{"formula": "Sn3SiC6", "sg": "R3m", "xc": "BEEF-vdW", "unit-cell volume (hexagonal axes, 30 atoms) [Å³]": 411.4}
{"formula": "CaFe2Si2", "sg": "Fmmm", "xc": "PET-OMat-S (machine-learned potential)", "unit-cell volume (20 atoms) [Å³]": 307.8}
{"formula": "monoclinic thorium dicarbide", "xc": "PET-OMat (a learned potential that was trained on PBE), at its own relaxed structure and not DFT's", "unit-cell volume (Z = 4) [Å³]": 187.8, "volume per atom [Å³]": 15.65}
{"formula": "Na2Au", "sg": "I4/mcm", "xc": "PET-MAD-S 1.6 (machine-learned potential)", "unit-cell volume (12 atoms) [Å³]": 297.4}
{"formula": "K2MgPd2", "sg": "P4/nmm", "xc": "r²SCAN", "unit-cell volume (30 atoms) [Å³]": 1095}
{"formula": "Mn2AlO2F3", "sg": "P-4m2", "xc": "r²SCAN+U", "unit-cell volume [Å³]": 89.92, "number of formula units Z": 1, "volume per atom [Å³]": 11.24}
{"formula": "LiScSe2", "sg": "P-3m1", "xc": "PBEsol", "unit-cell volume [Å³]": 79.33, "number of formula units Z": 1}
{"formula": "BeZnTe2", "sg": "R3m", "xc": "HSE06", "unit-cell volume (hexagonal axes) [Å³]": 307.4, "number of formula units Z": 3}